{"compound": "europium tin bromide (EuSnBr4)", "space_group": "No. 166", "method": "r²SCAN+rVV10", "Eu 5d partial density of states at the Fermi level per eV per Eu atom": 0.004, "Eu 4f partial density of states at the Fermi level per eV per Eu atom": 0.99, "Sn 5s partial density of states at the Fermi level per eV per Sn atom": 0.00, "Sn 5p partial density of states at the Fermi level per eV per Sn atom": 0.006, "Br 4p partial density of states at the Fermi level per eV per Br atom": 0.004}
{"compound": "Ti-Pd-Zn compound TiPdZn", "space_group": "No. 164", "method": "r2SCAN", "Ti 3d partial density of states at the Fermi level per eV per Ti atom": 0.70, "Pd 4d partial density of states at the Fermi level per eV per Pd atom": 0.11, "Zn 3d partial density of states at the Fermi level per eV per Zn atom": 0.008}
{"compound": "TiAuGa2", "space_group": "P4/mmm", "method": "r2SCAN", "Ti 3d partial density of states at the Fermi level per eV per Ti atom": 1.22, "Au 5d partial density of states at the Fermi level per eV per Au atom": 0.15, "Ga 4s partial density of states at the Fermi level per eV per Ga atom": 0.028, "Ga 4p partial density of states at the Fermi level per eV per Ga atom": 0.16}
{"compound": "Ca-Pd-Sn compound Ca2PdSn6", "space_group": "No. 38", "method": "r2SCAN", "Ca 3d partial density of states at the Fermi level per eV per Ca atom": 0.32, "Pd 4d partial density of states at the Fermi level per eV per Pd atom": 0.18, "Sn 5s partial density of states at the Fermi level per eV per Sn atom": 0.037, "Sn 5p partial density of states at the Fermi level per eV per Sn atom": 0.37}
{"compound": "lanthanum ruthenium palladium germanide (La2RuPd3Ge4)", "space_group": "No. 115", "method": "r2SCAN", "La 5d partial density of states at the Fermi level per eV per La atom": 0.59, "La 4f partial density of states at the Fermi level per eV per La atom": 0.064, "Ru 4d partial density of states at the Fermi level per eV per Ru atom": 0.72, "Pd 4d partial density of states at the Fermi level per eV per Pd atom": 0.19, "Ge 4s partial density of states at the Fermi level per eV per Ge atom": 0.042, "Ge 4p partial density of states at the Fermi level per eV per Ge atom": 0.29}
{"compound": "calcium palladium phosphide (Ca2Pd4P3)", "space_group": "No. 119", "method": "r2SCAN", "Ca 3d partial density of states at the Fermi level per eV per Ca atom": 0.17, "Pd 4d partial density of states at the Fermi level per eV per Pd atom": 0.30, "P 3p partial density of states at the Fermi level per eV per P atom": 0.40}
{"compound": "silver cobalt fluoride (Ag2CoF6)", "space_group": "No. 136", "method": "r²SCAN+U", "Ag 4d partial density of states at the Fermi level per eV per Ag atom": 1.20, "Co 3d partial density of states at the Fermi level per eV per Co atom": 0.054, "F 2p partial density of states at the Fermi level per eV per F atom": 0.18}
{"compound": "Li-Zn-Al compound Li4ZnAl3", "space_group": "No. 115", "method": "r2SCAN", "Zn 3d partial density of states at the Fermi level per eV per Zn atom": 0.007, "Al 3p partial density of states at the Fermi level per eV per Al atom": 0.33}
{"compound": "Cr-Ru-Ir compound Cr4RuIr3", "space_group": "No. 139", "method": "r2SCAN", "Cr 3d partial density of states at the Fermi level per eV per Cr atom": 1.14, "Ru 4d partial density of states at the Fermi level per eV per Ru atom": 1.13, "Ir 5d partial density of states at the Fermi level per eV per Ir atom": 0.81}
{"compound": "CoGaSn", "space_group": "F-43m", "method": "r2SCAN", "Co 3d partial density of states at the Fermi level per eV per Co atom": 1.08, "Ga 4s partial density of states at the Fermi level per eV per Ga atom": 0.041, "Ga 4p partial density of states at the Fermi level per eV per Ga atom": 0.32, "Sn 5s partial density of states at the Fermi level per eV per Sn atom": 0.033, "Sn 5p partial density of states at the Fermi level per eV per Sn atom": 0.34}
{"compound": "Cu-Ag-In compound CuAgIn", "space_group": "No. 62", "method": "r2SCAN", "Cu 3d partial density of states at the Fermi level per eV per Cu atom": 0.058, "Ag 4d partial density of states at the Fermi level per eV per Ag atom": 0.045, "In 5s partial density of states at the Fermi level per eV per In atom": 0.097, "In 5p partial density of states at the Fermi level per eV per In atom": 0.33}
{"compound": "Ba-Ag-Zn compound Ba2Ag3Zn2", "space_group": "No. 12", "method": "r2SCAN", "Ba 5d partial density of states at the Fermi level per eV per Ba atom": 1.23, "Ag 4d partial density of states at the Fermi level per eV per Ag atom": 0.044, "Zn 3d partial density of states at the Fermi level per eV per Zn atom": 0.004}
{"compound": "HfTaFeCo", "space_group": "F-43m", "method": "r2SCAN", "Hf 5d partial density of states at the Fermi level per eV per Hf atom": 0.48, "Ta 5d partial density of states at the Fermi level per eV per Ta atom": 0.65, "Fe 3d partial density of states at the Fermi level per eV per Fe atom": 0.43, "Co 3d partial density of states at the Fermi level per eV per Co atom": 0.20}
{"compound": "Sc-Ni-Rh-Cu compound Sc4Ni2RhCu", "space_group": "No. 166", "method": "r2SCAN", "Sc 3d partial density of states at the Fermi level per eV per Sc atom": 0.52, "Ni 3d partial density of states at the Fermi level per eV per Ni atom": 0.46, "Rh 4d partial density of states at the Fermi level per eV per Rh atom": 0.24, "Cu 3d partial density of states at the Fermi level per eV per Cu atom": 0.091}
{"compound": "Y-Rh-Al compound Y6Rh2Al", "space_group": "No. 71", "method": "r2SCAN", "Y 4d partial density of states at the Fermi level per eV per Y atom": 0.79, "Rh 4d partial density of states at the Fermi level per eV per Rh atom": 0.16, "Al 3p partial density of states at the Fermi level per eV per Al atom": 0.37}
{"compound": "calcium manganese zirconium nitride (CaMnZr2N4)", "space_group": "No. 63", "method": "r2SCAN", "Ca 3d partial density of states at the Fermi level per eV per Ca atom": 0.044, "Mn 3d partial density of states at the Fermi level per eV per Mn atom": 0.35, "Zr 4d partial density of states at the Fermi level per eV per Zr atom": 0.10, "N 2p partial density of states at the Fermi level per eV per N atom": 0.083}